| Compound | Symmetry | System | Functional | Remark | Result |
|---|---|---|---|---|---|
| non-crystalline GeO$_{2}$ | - | substitutional Ru impurity at the Ge site | HSE06 | this method failed its lab check; a learned potential made the glass | standard deviation of the (+2/+1) charge transition level above the VBM across sites 0.17 eV; standard deviation of the (+1/0) charge transition level above the VBM across sites 0.17 eV; standard deviation of the (0/-1) charge transition level above the VBM across sites 0.43 eV |
| tetragonal K$_{2}$FeP$_{2}$O$_{7}$ | P$\bar{4}$2$_{1}$m | - | r²SCAN+U | - | convex hull distance ΔE$_{hull}$ 0.0 meV per atom; crystal density 2.82 g/cm³ |
| HfAgSn2 | P4/mmm | - | r²SCAN+rVV10 | doubtful: it includes the strain energy of another functional's geometry | formation energy -0.10 eV per atom |
| tetragonal La$_{2}$Pt$_{4}$AuSb$_{3}$ | P$\bar{4}$m2 | - | r2SCAN | - | La-5d N(E$_{F}$) per eV per La atom 0.55; La-4f N(E$_{F}$) per eV per La atom 0.10; Pt-5d N(E$_{F}$) per eV per Pt atom 0.26; Au-5d N(E$_{F}$) per eV per Au atom 0.086; Sb-5s N(E$_{F}$) per eV per Sb atom 0.031; Sb-5p N(E$_{F}$) per eV per Sb atom 0.30 |
| Ba4Bi2O9 | P-1 | (10-2) surface, ending in O over Ba2Bi4O8, from the bulk band edges | r2SCAN | - | E$_{vac}$ − E$_{CBM}$ 3.67 eV |
| KBaYB6O12 | R3 | - | r2SCAN | - | bulk elastic modulus 49 GPa |
| rhombohedral Co$_{5}$RhO$_{8}$ | R$\bar{3}$m | 600 K | r²SCAN+U | - | κ$_{L}$ ∥ a (within one 100 nm grain) 13 W/m-K; intragrain lattice thermal conductivity along b for a grain size of 100 nm 13 W/m-K; single-grain lattice thermal conductivity κ$_{l}$ (c axis, 100 nm grain) 15 W/m-K |
| orthorhombic GeB$_{3}$ | Imma | (011)-oriented surface, top layer 2 B, then GeB$_{3}$ | r2SCAN | - | workfunction 5.49 eV |
| M′-type neodymium orthotantalate | - | - | PBEsol | - | crystal density 8.25 g/cm³ |
| FrAuBr3 | I4/mmm | - | r²SCAN+rVV10 shifted to the HSE06 gap | - | long-wavelength refractive index 3.17; high-frequency relative permittivity 10.1; birefringence in the long-wavelength limit 1.476; birefringence (λ = 589 nm) 1.020; energy at which direct absorption first reaches 1 per micrometre 0.89 eV; theoretical absorption onset energy minus bandgap 0.04 eV |
| hexagonal Nb$_{3}$S$_{4}$ | P6$_{3}$/m | - | r2SCAN | - | avg. Im ε$_{inter}$ for λ from 800 to 2500 nm 12 |
| Fm-3m CdF2(111) on Cmcm InVO4(010) | - | - | r²SCAN+rVV10 with HSE06 band edges | - | E$_{v}$(CdF$_{2}$) - E$_{v}$(InVO$_{4}$) -1.24 eV; E$_{c}$(CdF$_{2}$) - E$_{c}$(InVO$_{4}$) -0.66 eV |